DFT results

AgVO(AsO4) (C2/c) / r2SCAN+U / magnetic moment 0.0 μ_B/atom
GaSi (F-43m) / DFT (r2SCAN) / magnetic moment 0.0 μ_B/atom
trigonal RbLiOsBr6 (P312, #149) / r2SCAN+rVV10 / magnetic moment 0.0 μ_B/atom
orthorhombic NiPtO2 (Pmna, #53) / r2SCAN+U / magnetic moment 0.0 μ_B/atom